crystal; space group; functional; remark; result
TiNi5; #216; SevenNet-l3i5 (machine-learned potential); -; "conventional cell volume 281.8 Å³; number of formula units Z 4; volume per atom 11.74 Å³"
Y2Ni2O5; #62; r2SCAN+U; -; conventional cell volume (36 atoms) 407.2 Å³
CaTaNO2; #26; AM05; -; "conventional cell volume 125.2 Å³; number of atoms in the cell 10"
zinc silicon nitride; #166; DFT-PBEsol; -; conventional cell volume (hexagonal axes, Z = 3) 102.3 Å³
VMoCo4; #12; DFT-PBE; -; "conventional cell volume 141.3 Å³; number of formula units Z 2; volume per atom 11.77 Å³"
MgAl3O; #221; TM; -; "conventional cell volume 77.53 Å³; number of atoms in the cell 5"
Ca2PI; #166; DFT-PBEsol; -; "conventional cell volume (hexagonal axes, 12 atoms) 343.6 Å³; volume per atom 28.63 Å³"
VSiO2; #166; DFT-HSE06; -; conventional cell volume (hexagonal axes, Z = 3) 112.8 Å³
TaMo3S8; Pmm2; GFN1-xTB (tight binding); doubtful: it relaxed to a cell whose proportions differ from the given one's by over 8%; "conventional cell volume 208.9 Å³; number of atoms in the cell 12"
NiHf31O64; #35; DFT-r2SCAN; -; "conventional cell volume 2131 Å³; number of formula units Z 2; volume per atom 11.10 Å³"
Sr3P2N3; Cmce; DFT-r2SCAN; -; "conventional cell volume 1196 Å³; number of formula units Z 8"
Co3Ge; #221; HSE12s; -; conventional cell volume (Z = 1) 51.15 Å³